tetragonal Tl5TmNa2 (P4/mmm); PET-OMat; thermal pressure coefficient at 300 K from a machine-learning potential 2.65 MPa/K
rhombohedral CuLaO2 (R-3m); PET-MAD; thermal pressure coefficient at 300 K from a machine-learning potential 1.21 MPa/K